We ran PET-OMat-S+D3(BJ) (machine-learned potential) on orthorhombic AlB₃N₃P (Pmm2, orthorhombic) and found that its volume of the unit cell is 92.80 Å³, its number of formula units Z is 1 and its volume per atom is 11.60 Å³.